Computed values

DFT-HSE06 gives a ZnMnF4(010) slab (P21/c) (film thickness 4.8 Å) (remark: not the ground state) a surface energy of 0.49 J/m². PET-OMat-S+D3(BJ) (machine-learned potential) gives Zn7S2Se2Te3 (R3m) an elastic constant C44 of 21.65 GPa, a Poisson's ratio (Hill average) of 0.306, a longitudinal speed of sound in a polycrystal of 4.167 km/s, a transverse speed of sound in a polycrystal of 2.204 km/s and an elastic Debye temperature of 254.1 K. r²SCAN + spin-orbit coupling gives ZrCs2Se3 (Cmcm) a undoped Seebeck coefficient (900 K) of 31 μV/K. DFT-r2SCAN predicts that a PtRh3Ge4(011) slab (Pm) (slab: large) has an adsorption energy of H by r2SCAN of -0.33 eV. DFT-r2SCAN gives a Zn2RhY(010) slab (Cmcm) an adsorption energy of whole N2 in r2SCAN of -0.50 eV. DFT-r2SCAN gives YScV2O8 (I-4m2) a hole mass (harmonic mean over directions) of 4.080 m_e, a highest zone-centre vibration of the computed cell of 941.0 cm⁻¹ and an energy of mixing from YVO4 and ScVO4 in the I41/amd structure of 15.57 meV/atom. DFT-HSE06 gives the point defect Cu_{Sc} in ScCuS2 (P3m1) (remark: further charges may be stable) a transition level above valence band (-1/-2) of 0.37 eV and a transition level below conduction band (-1/-2) of 1.52 eV. HSE06 + spin-orbit coupling predicts that n-type conduction in GaBe2CuTe4 (I-42m) has a Seebeck coefficient at 600 K (doping 1e+18 per cm³) of -449 μV/K, a Seebeck coefficient at 600 K (doping 1e+19 per cm³) of -256 μV/K and a Seebeck coefficient at 600 K (doping 1e+20 per cm³) of -102 μV/K.